Calculated properties

Formula	Space group	Functional	Result
Na2GeBr4	#55	r2SCAN+rVV10	b-axis hole effective mass 1.0 m₀; c-axis hole mass m_h,c 1.8 m₀; hole eff. mass (a direction) 2.8 m₀
NiSe2O5	#60	r2SCAN+U	c-axis hole mass m_h,c 0.63 m₀; b-axis hole effective mass 2.2 m₀; hole eff. mass (a direction) 3.0 m₀